DFT results

## monoclinic ordered Mg₀.₅Hg₀.₅S (Cm)
DFT-r2SCAN results
isochoric molar heat capacity at 50 K: 15.2 J/(mol K)
isochoric molar heat capacity at 100 K: 27.6 J/(mol K)
isochoric molar heat capacity at 200 K: 41.0 J/(mol K)
isochoric molar heat capacity at 298 K: 45.4 J/(mol K)
isochoric molar heat capacity at 600 K: 48.6 J/(mol K)
isochoric molar heat capacity at 1000 K: 49.4 J/(mol K)

## tetragonal V₅MnNi₄ (P4/mmm)
PBEsol+DMFT results
Sommerfeld parameter γ: 53.38 mJ/(mol K²)

## tetragonal LaNi₂GaSi (P4/nmm)
DFT-r2SCAN results
energy above the hull (EAH): 13 meV atom⁻¹
cohesive energy of the solid: 4.84 eV atom⁻¹
DOS at the Fermi level: 0.78 per eV per atom
band value of the electronic specific heat coefficient: 9.20 mJ/(mol K²)
ρ: 7.06 g/cc

## orthorhombic La₃Ga₅Al₆ (Pmmn)
DFT-r2SCAN results
energy above the hull (EAH): 36 meV atom⁻¹
cohesive energy of the solid: 3.92 eV atom⁻¹
DOS at the Fermi level: 0.30 per eV per atom
band value of the electronic specific heat coefficient: 9.9 mJ/(mol K²)
ρ: 5.24 g/cc

## monoclinic TiIrAu (C2/m)
DFT-r2SCAN results
energy above the hull (EAH): 83 meV atom⁻¹
cohesive energy of the solid: 5.67 eV atom⁻¹
DOS at the Fermi level: 0.53 per eV per atom
band value of the electronic specific heat coefficient: 3.78 mJ/(mol K²)
ρ: 15.28 g/cc
formation energy per atom including spin-orbit coupling: -0.599 eV atom⁻¹

## Sr2Ag3Al5 (Ibam)
DFT-r2SCAN results
energy above the hull (EAH): 24 meV atom⁻¹
cohesive energy of the solid: 3.29 eV atom⁻¹
DOS at the Fermi level: 0.42 per eV per atom
band value of the electronic specific heat coefficient: 9.9 mJ/(mol K²)
ρ: 4.80 g/cc

## Tb2RuOsP2O2 (P-4m2)
DFT-r2SCAN results
remark: 4f levels left out
energy above the hull (EAH): 0.0 meV atom⁻¹
DOS at the Fermi level: 0.22 per eV per atom
band value of the electronic specific heat coefficient: 4.16 mJ/(mol K²)
ρ: 9.29 g/cc
formation energy per atom including spin-orbit coupling: -2.169 eV atom⁻¹

## orthorhombic Sc₆Fe₂Bi (Immm)
DFT-r2SCAN results
energy above the hull (EAH): 73 meV atom⁻¹
cohesive energy of the solid: 4.18 eV atom⁻¹
DOS at the Fermi level: 0.63 per eV per atom
band value of the electronic specific heat coefficient: 13.50 mJ/(mol K²)
ρ: 5.09 g/cc
formation energy per atom including spin-orbit coupling: -0.190 eV atom⁻¹

## monoclinic In₂MoO₅ (C2/c)
PET-OMat, harmonic, on a structure that the potential relaxed and DFT didn't results
upper edge divided by lower edge of the lowest-frequency gap in the phonon spectrum computed with a machine-learning force field (1 without a gap): 1.07
ZPE (MLIP): 60.5 meV atom⁻¹
vibrational entropy at 298 K by a learned potential: 170.4 J/(mol K)

## tetragonal TiNbSn₄ (I4/mcm)
DFT-r2SCAN results
energy above the hull (EAH): 48 meV atom⁻¹
cohesive energy of the solid: 4.16 eV atom⁻¹
DOS at the Fermi level: 0.65 per eV per atom
band value of the electronic specific heat coefficient: 9.12 mJ/(mol K²)
ρ: 7.53 g/cc
formation energy per atom including spin-orbit coupling: -0.134 eV atom⁻¹

## α-beryllium hydride (BeH2)
DFT-r2SCAN results
isochoric molar heat capacity at 50 K: 1.2 J/(mol K)
isochoric molar heat capacity at 100 K: 6.9 J/(mol K)
isochoric molar heat capacity at 200 K: 19.2 J/(mol K)
isochoric molar heat capacity at 298 K: 28.5 J/(mol K)
isochoric molar heat capacity at 600 K: 48.0 J/(mol K)
isochoric molar heat capacity at 1000 K: 61.2 J/(mol K)

## monoclinic Sn₂PO₄ (C2)
r2SCAN+rVV10 results
energy above the hull (EAH): 98 meV atom⁻¹
cohesive energy of the solid: 4.91 eV atom⁻¹
DOS at the Fermi level: 0.07 per eV per atom
band value of the electronic specific heat coefficient: 1.12 mJ/(mol K²)
ρ: 4.39 g/cc
formation energy per atom including spin-orbit coupling: -1.780 eV atom⁻¹

## Pd7Ga2Sn (I4/mmm)
DFT-r2SCAN results
energy above the hull (EAH): 58 meV atom⁻¹
cohesive energy of the solid: 4.29 eV atom⁻¹
DOS at the Fermi level: 0.24 per eV per atom
band value of the electronic specific heat coefficient: 5.6 mJ/(mol K²)
ρ: 10.3 g/cc
formation energy per atom including spin-orbit coupling: -0.524 eV atom⁻¹

## Zn2Al3CrO8 (R-3m)
r2SCAN+U results
isochoric molar heat capacity at 50 K: 15 J/(mol K)
isochoric molar heat capacity at 100 K: 63 J/(mol K)
isochoric molar heat capacity at 200 K: 169 J/(mol K)
isochoric molar heat capacity at 298 K: 239 J/(mol K)
isochoric molar heat capacity at 600 K: 315 J/(mol K)
isochoric molar heat capacity at 1000 K: 336 J/(mol K)

## Ta2VB2 (P4/mbm)
DFT-r2SCAN results
energy above the hull (EAH): 0.0 meV atom⁻¹
cohesive energy of the solid: 7.41 eV atom⁻¹
DOS at the Fermi level: 0.29 per eV per atom
band value of the electronic specific heat coefficient: 3.40 mJ/(mol K²)
ρ: 12.41 g/cc
formation energy per atom including spin-orbit coupling: -0.821 eV atom⁻¹

## trigonal Eu₂Zn₂O₂SeS (P3m1)
DFT-r2SCAN results
energy above the hull (EAH): 27 meV atom⁻¹
cohesive energy of the solid: 4.33 eV atom⁻¹
DOS at the Fermi level: 0.19 per eV per atom
band value of the electronic specific heat coefficient: 3.52 mJ/(mol K²)
ρ: 6.20 g/cc

## monoclinic Ca₂BiScO₆ (P2₁/c)
DFT-r2SCAN results
isochoric molar heat capacity at 50 K: 27 J/(mol K)
isochoric molar heat capacity at 100 K: 84 J/(mol K)
isochoric molar heat capacity at 200 K: 164 J/(mol K)
isochoric molar heat capacity at 298 K: 201 J/(mol K)
isochoric molar heat capacity at 600 K: 235 J/(mol K)
isochoric molar heat capacity at 1000 K: 244 J/(mol K)

## Cd2Sn2Sb3As (C2)
r2SCAN+rVV10 results
vibrational entropy at 50 K: 69.6 J/(mol K)
vibrational entropy at 100 K: 154.4 J/(mol K)
vibrational entropy at 200 K: 272.8 J/(mol K)
vibrational entropy at 298 K: 348.8 J/(mol K)
vibrational entropy at 600 K: 485.6 J/(mol K)
vibrational entropy at 1000 K: 587.2 J/(mol K)

## cubic Ca₆In₂NF (Fm-3m)
DFT-r2SCAN results
energy above the hull (EAH): 0.0 meV atom⁻¹
cohesive energy of the solid: 3.52 eV atom⁻¹
DOS at the Fermi level: 0.64 per eV per atom
band value of the electronic specific heat coefficient: 15.2 mJ/(mol K²)
ρ: 3.46 g/cc

## orthorhombic Ca₂RhIrSn₄ (Amm2)
DFT-r2SCAN results
energy above the hull (EAH): 2 meV atom⁻¹
cohesive energy of the solid: 4.38 eV atom⁻¹
DOS at the Fermi level: 0.34 per eV per atom
band value of the electronic specific heat coefficient: 6.48 mJ/(mol K²)
ρ: 7.94 g/cc
formation energy per atom including spin-orbit coupling: -0.654 eV atom⁻¹

## Y3AgC (Pnma)
DFT-r2SCAN results
energy above the hull (EAH): 29 meV atom⁻¹
cohesive energy of the solid: 4.92 eV atom⁻¹
DOS at the Fermi level: 0.60 per eV per atom
band value of the electronic specific heat coefficient: 7.10 mJ/(mol K²)
ρ: 5.50 g/cc

## monoclinic NdEr₃S₆ (P2₁/m)
DFT-r2SCAN results
vibrational entropy at 50 K: 34 J/(mol K)
vibrational entropy at 100 K: 106 J/(mol K)
vibrational entropy at 200 K: 231 J/(mol K)
vibrational entropy at 298 K: 320 J/(mol K)
vibrational entropy at 600 K: 487 J/(mol K)
vibrational entropy at 1000 K: 613 J/(mol K)

## CaLa12In3 (P4/mmm)
DFT-r2SCAN results
energy above the hull (EAH): 45 meV atom⁻¹
cohesive energy of the solid: 3.79 eV atom⁻¹
DOS at the Fermi level: 1.27 per eV per atom
band value of the electronic specific heat coefficient: 47.7 mJ/(mol K²)
ρ: 6.22 g/cc

## tetragonal Zr₅Rh (P4/mmm)
DFT-r2SCAN results
energy above the hull (EAH): 31 meV atom⁻¹
cohesive energy of the solid: 5.91 eV atom⁻¹
DOS at the Fermi level: 1.01 per eV per atom
band value of the electronic specific heat coefficient: 14.34 mJ/(mol K²)
ρ: 7.26 g/cc

## orthorhombic ordered TiP₀.₂₅Sb₀.₆₂₅As₀.₁₂₅ (Fmm2)
PBEsol+DMFT results
Sommerfeld parameter γ: 4.288 mJ/(mol K²)

## Ni3Cu2Al (C2/m)
PBEsol+DMFT results
Sommerfeld parameter γ: 9.366 mJ/(mol K²)

## La4Fe2AlGaC2 (I4/mmm)
PBEsol+DMFT results
Sommerfeld parameter γ: 32.69 mJ/(mol K²)

## Ca5Ag4 (P21/c)
DFT-r2SCAN results
energy above the hull (EAH): 12 meV atom⁻¹
cohesive energy of the solid: 2.71 eV atom⁻¹
DOS at the Fermi level: 0.57 per eV per atom
band value of the electronic specific heat coefficient: 12.06 mJ/(mol K²)
ρ: 4.17 g/cc

## La2NiPt3P4 (P-4m2)
DFT-r2SCAN results
energy above the hull (EAH): 95 meV atom⁻¹
cohesive energy of the solid: 5.42 eV atom⁻¹
DOS at the Fermi level: 0.31 per eV per atom
band value of the electronic specific heat coefficient: 7.3 mJ/(mol K²)
ρ: 9.91 g/cc
formation energy per atom including spin-orbit coupling: -1.105 eV atom⁻¹

## hexagonal Zr₅Ru₁₉P₁₂ (P-62m)
PET-MAD, by thermodynamic integration results
melting temperature from a universal interatomic potential: 2112 K
heat of fusion by a universal potential: 1357 kJ/mol
ΔV/V on melting (uMLIP): 6.4 %

## ScNiGa5 (P4/mmm)
DFT-r2SCAN results
energy above the hull (EAH): 0.0 meV atom⁻¹
cohesive energy of the solid: 3.73 eV atom⁻¹
DOS at the Fermi level: 0.34 per eV per atom
band value of the electronic specific heat coefficient: 5.67 mJ/(mol K²)
ρ: 6.73 g/cc

## NbIr3 (Pm-3m)
PBEsol+DMFT results
Sommerfeld parameter γ: 3.416 mJ/(mol K²)